DFT results

| Formula | Symmetry | Theory | Remark | net magnetisation [μB per formula unit] |
|---|---|---|---|---|
| tetragonal PtSe | No. 131 | r2SCAN meta-GGA | - | 0.00 |
| tetragonal Rb$_2$Cu$_2$TiS$_4$ | No. 132 | DFT (PBE) | - | 0.00 |
| monoclinic TiCrB | No. 12 | r2SCAN meta-GGA | - | 0.00 |
| rhombohedral FeCoPtNi | No. 160 | DFT (PBEsol) | another spin order may be lower | 5.55 |